Calculated properties

Q: What does r²SCAN with spin–orbit coupling give for NiPd<sub>3</sub> (Pm-3m)?
A: The orbital moments (spins along a, Ni) is 0.088 μB and the orbital moments (spins along a, Pd) is 0.036 μB.

Task: estimate the r²SCAN with spin–orbit coupling result for KHgCrF6 (P-31c).
Answer: orbital moments (spins along [1 0 0.01], Cr) -0.026 μB

Q: What does r²SCAN with spin–orbit coupling give for Co<sub>2</sub>Ni<sub>5</sub>Rh<sub>5</sub> (C2/m)?
A: The orbital moments (spins along b, Co) is 0.080 μB.

Task: estimate the r²SCAN with spin–orbit coupling result for MgHf<sub>2</sub>CoIr<sub>2</sub>Al<sub>2</sub> (P-4m2).
Answer: orbital moments (spins along c, Co) 0.048 μB

Q: What does r²SCAN with spin–orbit coupling give for MnCrF5 (C2/c)?
A: The orbital moments (spins along b, Cr) is -0.027 μB.

Q: What does r²SCAN with spin–orbit coupling give for MnCo<sub>3</sub>C (Pm-3m)?
A: The orbital moments (spins along a, Mn) is 0.007 μB and the orbital moments (spins along a, Co) is 0.028 μB.

Q: What does r²SCAN with spin–orbit coupling give for ZrCo<sub>4</sub>Au (F-43m)?
A: The orbital moments (spins along a, Zr) is -0.013 μB, the orbital moments (spins along a, Co) is 0.080 μB and the orbital moments (spins along a, Au) is -0.006 μB.

Q: What does r²SCAN with spin–orbit coupling give for Cr3Ir (Pm-3n)?
A: The orbital moments (spins along [1 −1 −1], Cr) is 0.011 μB.

Q: What does r²SCAN with spin–orbit coupling give for NbV<sub>2</sub>Se<sub>6</sub> (C2/m)?
A: The orbital moments (spins along b, Nb) is -0.005 μB and the orbital moments (spins along b, V) is -0.022 μB.

Q: What does r²SCAN with spin–orbit coupling give for Co<sub>2</sub>NbIn (Fm-3m)?
A: The orbital moments (spins along a, Co) is 0.038 μB and the orbital moments (spins along a, Nb) is -0.005 μB.

Task: estimate the r²SCAN with spin–orbit coupling result for Fr2TlVF6 (R-3m).
Answer: orbital moments (spins along c, V) -0.030 μB and orbital moments (spins along a, V) -0.039 μB

Q: What does r²SCAN with spin–orbit coupling give for CoRu<sub>4</sub>Ga<sub>5</sub> (P4/mmm)?
A: The orbital moments (spins along c, Co) is 0.048 μB.